Calculated properties

[r2SCAN] CaLaPdAu (Amm2): DOS at E_F = 0.64 per eV per atom
[r2SCAN] Hf2ZrSi (Cmcm): DOS at E_F = 0.71 per eV per atom
[r2SCAN] YFe3Si2 (P6_3/mmc): DOS at E_F = 0.45 per eV per atom
[r2SCAN] BaCu4Al2 (I4/mcm): DOS at E_F = 0.49 per eV per atom
[r2SCAN] MnPt3Zn (C2/c): DOS at E_F = 0.46 per eV per atom
[r2SCAN+U] K4TlNp3O12 (Im-3m): DOS at E_F = 0.024 per eV per atom
[r2SCAN] Na2Mn2VSe6 (C2/m): DOS at E_F = 0.16 per eV per atom
[r2SCAN] GdRh2 (Fd-3m): DOS at E_F = 0.48 per eV per atom
[r2SCAN] AgCuSn2S4 (Fmm2): DOS at E_F = 0.13 per eV per atom
[r2SCAN] BaSrSn2 (Amm2): DOS at E_F = 0.30 per eV per atom
[r2SCAN] La2Au4Zn5 (Fmmm): DOS at E_F = 0.40 per eV per atom
[r2SCAN] BaAg3Sn2 (C2/m): DOS at E_F = 0.50 per eV per atom
[r2SCAN] Hf2FeRu (P4/mmm): DOS at E_F = 0.27 per eV per atom
[r2SCAN] Lu2Ni3Si5 (Ibam): DOS at E_F = 0.24 per eV per atom
[r2SCAN+rVV10] Ge3AsTe4 (Imm2): DOS at E_F = 0.32 per eV per atom
[r2SCAN] NaSr3RhO6 (R-3c): DOS at E_F = 0.19 per eV per atom
[r2SCAN] Cu2ZnGa (Fm-3m): DOS at E_F = 0.18 per eV per atom
[r2SCAN] Ba2RhCu3Sb4 (P-4m2): DOS at E_F = 0.36 per eV per atom
[r2SCAN] HoNiSi2 (Cmcm): DOS at E_F = 0.33 per eV per atom
[r2SCAN] Pd4AgSb (C2/m): DOS at E_F = 0.40 per eV per atom
[r2SCAN] Sr2Ag5Ga3 (P-4m2): DOS at E_F = 0.27 per eV per atom
[r2SCAN] Hf4SnS8 (R-3m): DOS at E_F = 0.35 per eV per atom
[r2SCAN] Ni19Ge12 (C2): DOS at E_F = 0.57 per eV per atom
[r2SCAN] TaRuPdPt (Pmmm): DOS at E_F = 0.67 per eV per atom